{"formula": "MnSnF4 (1-10) surface", "sg": "#2", "case": "half a plane of Sn2F2 termination above F", "xc": "r²SCAN+U", "surface energy σ [J m⁻²]": 0.29}
{"formula": "BaPbAlSbO6 (110) surface", "sg": "#216", "xc": "r²SCAN", "surface energy σ [J m⁻²]": 0.94}
{"formula": "SrCu3O4", "sg": "Cmmm", "case": "(111) surface, ending in O over Cu, O and SrCu", "xc": "r²SCAN", "surface energy σ [J m⁻²]": 0.80}
{"formula": "Ca3N2 (11-20) surface", "sg": "#164", "case": "t_film = 5.8 Å", "xc": "r²SCAN", "surface energy σ [J m⁻²]": 1.28}
{"formula": "Pt5Ga3 (110) surface", "sg": "#65", "case": "another cut of the same face", "xc": "r²SCAN", "surface energy σ [J m⁻²]": 1.34}
{"formula": "orthorhombic perovskite NaMgF3 (001) surface", "xc": "r²SCAN", "surface energy σ [J m⁻²]": 0.79}
{"formula": "AgTlI2 (100) surface", "sg": "#140", "case": "t_film = 12.3 Å", "xc": "HSE", "surface energy σ [J m⁻²]": 0.08}
{"formula": "TiTaNbMo6 (010) surface", "sg": "#42", "case": "t_film = 13.3 Å", "xc": "r²SCAN", "surface energy σ [J m⁻²]": 2.95}
{"formula": "Ni2In2Sn", "sg": "P3m1", "case": "(11-20) surface, no spin", "xc": "r²SCAN", "surface energy σ [J m⁻²]": 0.83}
{"formula": "MgCd2Te3 (132) surface", "sg": "#44", "xc": "r²SCAN+rVV10", "surface energy σ [J m⁻²]": 0.41}
{"formula": "Mg6Ni (001) surface", "sg": "#2", "case": "NSP calculation", "xc": "r²SCAN", "surface energy σ [J m⁻²]": 0.82}
{"formula": "CoPdNi4 (11-20) surface", "sg": "#156", "case": "t_film = 5.1 Å", "xc": "r²SCAN", "remark": "doubtful: it includes the strain energy of another functional's geometry", "surface energy σ [J m⁻²]": 2.11}
{"formula": "Mg2NiZnGeSi (001) surface", "sg": "#25", "case": "NSP calculation", "xc": "r²SCAN", "surface energy σ [J m⁻²]": 0.87}
{"formula": "VB4", "sg": "Pnnm", "case": "(101) surface", "xc": "r²SCAN", "surface energy σ [J m⁻²]": 2.18}
{"formula": "CaMgPt2P2", "sg": "P-3m1", "case": "(101) surface", "xc": "r²SCAN", "surface energy σ [J m⁻²]": 0.75}
{"formula": "CuFeF6 (10-14) surface", "sg": "#155", "xc": "r²SCAN+U", "remark": "may be polar", "surface energy σ [J m⁻²]": 0.77}
{"formula": "NiPd2Zn (101) surface", "sg": "#139", "xc": "r²SCAN", "surface energy σ [J m⁻²]": 1.73}
{"formula": "AcF3 (10-10) surface", "sg": "#194", "xc": "r²SCAN", "surface energy σ [J m⁻²]": 0.60}
{"formula": "Si7C (311) surface", "sg": "#215", "xc": "r²SCAN", "surface energy σ [J m⁻²]": 1.32}
{"formula": "TaCu3Po4 (100) surface", "sg": "#215", "xc": "r²SCAN", "surface energy σ [J m⁻²]": 0.36}
{"formula": "filled β-Mn-type Mo3Pd2N (321) surface", "xc": "r²SCAN", "surface energy σ [J m⁻²]": 2.59}
{"formula": "Rb2PtH6 (110) surface", "sg": "#225", "case": "t_film = 11.9 Å", "xc": "PET-MAD-S 1.6 (machine-learned potential)", "surface energy σ [J m⁻²]": 0.22}
{"formula": "Hf4TaNbAl2", "sg": "Amm2", "case": "(011) surface", "xc": "r²SCAN", "surface energy σ [J m⁻²]": 1.97}
{"formula": "rock-salt YbO (331) surface", "xc": "r²SCAN+rVV10", "surface energy σ [J m⁻²]": 1.72}
{"formula": "Al7RhTi8N16 (301) surface", "sg": "#2", "xc": "r²SCAN", "surface energy σ [J m⁻²]": 1.32}
{"formula": "Nb2Sb24O41 (101) surface", "sg": "#16", "xc": "r²SCAN", "remark": "perhaps lowered by a distortion", "surface energy σ [J m⁻²]": 0.28}
{"formula": "NiZn3 (110) surface", "sg": "#8", "case": "NSP calculation", "xc": "r²SCAN", "surface energy σ [J m⁻²]": 1.52}
{"formula": "Sc2Zr2O7 (331) surface", "sg": "#227", "xc": "r²SCAN", "remark": "perhaps lowered by a distortion", "surface energy σ [J m⁻²]": 0.58}
{"formula": "SrMn2C2 (100) surface", "sg": "#139", "case": "t_film = 3.5 Å", "xc": "r²SCAN", "surface energy σ [J m⁻²]": 1.74}
{"formula": "Co2Ni3 (101) surface", "sg": "#139", "case": "t_film = 9.7 Å", "xc": "r²SCAN+rVV10", "remark": "doubtful: it includes the strain energy of another functional's geometry", "surface energy σ [J m⁻²]": 2.93}
{"formula": "Zn2VO3(PO4)", "sg": "Cm", "case": "(010) surface, ending in Zn over O", "xc": "r²SCAN", "surface energy σ [J m⁻²]": 0.77}
{"formula": "InAl7N8 (023) surface", "sg": "#8", "xc": "r²SCAN+rVV10", "surface energy σ [J m⁻²]": 2.44}